rhombohedral barium titanate (R3m, #160) | DFT (r2SCAN) | hole effective mass in the ab plane: 2.1 m0 | mh* along c: 2.0 m0
monoclinic I4Li2Sr (C2/m, #12) | r2SCAN+rVV10 | effective mass of holes at 2° to the bc-plane normal: 0.74 m0 | mh* along b: 1.6 m0 | mh at 2° to [001]: 5.6 m0
CsHg2InCl4 (P1) | r2SCAN+rVV10 | hole effective mass at 6° from the a axis: 0.51 m0 | hole effective mass at 18 degrees from the direction perpendicular to the ab plane: 2.7 m0 | hole effective mass at 20° from the b axis: 8.1 m0
2H-VSe2 (P63/mmc) | r2SCAN+rVV10 | hole effective mass in the ab plane: 1.9 m0 | mh* along c: 1.7 m0
orthorhombic CdF8Li2Ru (Cmmm, #65) | DFT (r2SCAN) | mh* along b: 24 m0
orthorhombic FeNa5O4 (Pbca, #61) | r2SCAN+U | a-axis hole mass mh,a: 13 m0 | mh* along b: 26 m0
orthorhombic As2CdSr2 (Cmc21, #36) | r2SCAN+rVV10 | a-axis hole mass mh,a: 0.22 m0 | mh* along b: 0.80 m0 | mh* along c: 1.4 m0
In3O3N (R-3m) | DFT (r2SCAN) | hole effective mass in the ab plane: 1.5 m0 | mh* along c: 5.5 m0
orthorhombic AgRbTe3Th (Cmcm, #63) | r2SCAN+rVV10 | a-axis hole mass mh,a: 0.29 m0 | mh* along c: 1.2 m0 | mh* along b: 4.3 m0
trigonal BaCl6NaTl (P312, #149) | r2SCAN+rVV10 | hole effective mass in the ab plane: 18 m0 | mh* along c: 5.9 m0
monoclinic C6H3FeN2O5 (C2/c, #15) | r2SCAN+rVV10 | a-axis hole mass mh,a: 8.7 m0 | out-of-plane hole effective mass (⊥ ab): 37 m0
tetragonal Cr5S8Zn (I-4m2, #119) | DFT (r2SCAN) | hole effective mass in the ab plane: 1.6 m0 | mh* along c: 5.2 m0
rhombohedral FMgMn5O7 (R3m, #160) | r2SCAN+U | hole effective mass in the ab plane: 37 m0
C5H6N2 (P212121) | r2SCAN+rVV10 | mh* along c: 5.0 m0 | a-axis hole mass mh,a: 5.6 m0
monoclinic Na2NpS4Ti (P2/m, #10) | DFT (r2SCAN) | a-axis hole mass mh,a: 0.55 m0 | mh* along b: 1.4 m0
trigonal DyFeO6Te (P-31c, #163) | r2SCAN+U | hole effective mass in the ab plane: 7.0 m0 | mh* along c: 15 m0
Cs2BaCeSe4 (P2/m) | r2SCAN+rVV10 | hole effective mass at 3° from the a axis: 0.70 m0 | mh* along b: 1.1 m0 | hole effective mass at 3 degrees from the direction perpendicular to the ab plane: 1.2 m0
orthorhombic Si (silicon) (Pbam, #55) | DFT (r2SCAN) | mh* along c: 0.13 m0 | mh* along b: 0.70 m0 | a-axis hole mass mh,a: 0.93 m0 [expt.: Si (Fd-3m): hole mass 0.537 m_e; Si (phase not stated): hole mass 0.16 m_e (lowest hole mass)]
C15H13N3O5 (P-1) | r2SCAN+rVV10 | hole effective mass at 14° from the b axis: 8.8 m0 | m*h (25° off [101]): 13 m0 | m*h (19° off [10−1]): 36 m0
monoclinic CdCs4MgPb2 (C2/m, #12) | DFT (r2SCAN) | mh* along b: 1.3 m0 | m*h (19° off [10−1]): 2.0 m0 | m*h (4° off [101]): 2.9 m0
orthorhombic NiO9P2SnZn (Pnma, #62) | r2SCAN+U | mh* along b: 1.2 m0 | a-axis hole mass mh,a: 21 m0
orthorhombic C3H6ClN3O4 (Cmc21, #36) | r2SCAN+rVV10 | a-axis hole mass mh,a: 2.4 m0 | mh* along c: 43 m0
monoclinic BeCsPaS4 (P21/m, #11) | r2SCAN+rVV10 | mh* along b: 0.24 m0 | a-axis hole mass mh,a: 1.4 m0
triclinic Ba2O24Ti11 (P1, #1) | DFT (r2SCAN) | effective hole mass at 9 degrees from the direction perpendicular to the a–c plane: 2.1 m0 | hole effective mass at 9° from the a axis: 5.3 m0 | mh at 14° to [001]: 7.0 m0